Calculated properties

Task: estimate the r2SCAN meta-GGA result for Zr3Te (P4/mmm, tetragonal).
Answer: volume of the unit cell 101.9 Å³ and number of formula units Z 1

Q: What does PBE0 give for Pb2SnSeTe2 (C2, monoclinic)?
A: The volume of the unit cell is 384.9 Å³ and the number of atoms in the cell is 12.

Q: What does rev-vdW-DF2 give for GeBiSbTe4 (R3m)?
A: The volume of the unit cell (hexagonal axes, Z = 3) is 649.0 Å³.

Q: What does r2SCAN meta-GGA give for orthorhombic RuB2?
A: The volume of the unit cell (6 atoms) is 53.78 Å³.